Calculated properties

r2SCAN+rVV10 run on C5H4N4S in Ibam, orthorhombic finished: E_f = 0.03 eV atom⁻¹